Within HSE12, a (110) film of Mg4ZnGa (about 12 Å thick, with Si for the outermost Ga) is found to have a calculated band gap of 0.0 eV.
Sr₂SF₂ (space group P3̄m1) was studied in DFT-HSE06, where its calculated band gap equals 4.6 eV.
Within HISS+SOC, CdNbBr₄ (space group C2/m) is found to have a calculated band gap of 0.0 eV.
Ba₃H₅I (space group P6̄m2) was studied in DFT-HSE06, where its calculated band gap equals 3.2 eV.